Computed values

- silver palladium gallium fluoride Ag2PdGaF6 (P-1): r2SCAN mean Bader basin volume (Ag) 17.9 Å³, mean Bader basin volume (Pd) 17.1 Å³, mean Bader basin volume (Ga) 6.4 Å³, mean Bader basin volume (F) 12.1 Å³
- AlCu2BSe4 (I-4): r2SCAN energy of formation -0.46 eV/atom
- La-Ni-Sn compound LaNiSn3 (I4mm): r2SCAN bulk modulus 75 GPa
- ordered In0.75Al1.25O3 (Ia-3d): r2SCAN energy of formation -2.73 eV/atom
- Cu2CdGeTe3Se (Cm), at 300 K: r²SCAN+rVV10 lattice thermal conductivity 4.2 W/(m K), isotopically pure lattice thermal conductivity 4.2 W/(m K), lattice thermal conductivity in 100 nm grains 2.1 W/(m K), lattice thermal diffusivity 2.8 mm²/s, isochoric heat capacity 1.49 MJ/(m³ K), heat capacity weighted anharmonic linewidth percent of frequency 2.2
- protactinium tantalum oxide PaTa3O10 (Fddd): r2SCAN energy above hull 0.0 meV/atom, cohesive energy 7.49 eV/atom, density 8.18 g/cm³, formation energy with spin-orbit coupling -3.298 eV/atom
- lanthanum rhodium boride La2Rh5B4 (Fmmm), (111) face, terminated by a half layer of Rh over La: r2SCAN outer atoms move out from slab middle (Rh) -0.16 Å
- Ce2UPu3P6 (C2/m): r2SCAN energy of formation -1.57 eV/atom
- TiCr2Ag9 (P4/mmm): PBEsol+DMFT largest lasting moment of a d shell in the paramagnet 4.652 μB, largest instantaneous moment of a d shell 4.692 μB
- Bi2O2Se (I4/mmm), at a pressure of 10 GPa: HSE06 calculated smallest direct gap 2.255 eV
- amorphous (Al2O3)0.54(Ta2O5)0.46: r²SCAN+rVV10 (remark: a learned potential made the glass) density 5.763 g/cm³, Young's modulus 110.641 GPa, mean coordination of the cations 5.015, mean bond length 1.883 Å, formation energy -3.103 eV/atom
- monoclinic BiBaO3 (C2/m), +4.5% [001] uniaxial strain, lateral dimensions fixed: r2SCAN calculated smallest direct gap 1.093 eV
- silver cadmium aluminum telluride AgCdAlTe3 (Cm): ensemble Monte Carlo (on r²SCAN's valleys corrected by HSE06) mean velocity of electrons over their first 50 nm at 20 kV/cm 1.43 10⁷ cm/s, drift velocity of electrons at 20 kV/cm 1.265 10⁷ cm/s
- Y5CoSe4 (I4/m): r2SCAN energy of formation -1.65 eV/atom
- Ti-Au-Zn compound Ti2AuZn3 (Fmmm): r2SCAN mean Bader charge (Ti) 1.29 e, mean Bader charge (Au) -1.47 e, mean Bader charge (Zn) -0.37 e
- P42/nmc HfO2(100) on Imma Zn2SnO4(100) [spinel (110)]: r²SCAN+rVV10 with HSE06 band edges valence offset (film less substrate) -0.86 eV, conduction offset (film less substrate) 2.63 eV
- NiAsO2 (R-3m): r²SCAN+U resistivity times mean free path along worst axis 21.8 ×10⁻¹⁶ Ω m², spin polarisation of current -17 %
- palladium tin antimonide PdSnSb (F-43m): PET-OMat-S (machine-learned potential) bulk modulus 82 GPa
- AgAl3B4O12 (R32): r2SCAN site moments (Ag) 0.55 μB
- C12H18Br2N2O2 (P-1): r²SCAN+rVV10 mean electron mass 24.00 m_e
- NdSBr (P21/c), calculated at 300 K: r²SCAN+rVV10 lattice thermal conductivity 2.0 W/(m K), isotopically pure lattice thermal conductivity 2.1 W/(m K), lattice thermal conductivity in 100 nm grains 1.6 W/(m K), lattice thermal diffusivity 1.5 mm²/s, isochoric heat capacity 1.40 MJ/(m³ K), heat capacity weighted anharmonic linewidth percent of frequency 2.1
- palladium oxide PdO2 (R-3m), calculated at 600 K: r²SCAN+rVV10 lattice thermal conductivity (a) 130 W/(m K), lattice thermal conductivity (b) 130 W/(m K), lattice thermal conductivity (c) 3.2 W/(m K)
- beta-Mg24Y5: r2SCAN (remark: the magnetic order is undecided) largest atomic moment 0.13 μB, magnetisation 0.01 T, size of the spin polarisation at Fermi level 11 %
- Sr-Mg-Zn compound SrMg2Zn9 (R-3m): r2SCAN interband ε2 (3 eV) 12, interband ε2 (5 eV) 2.6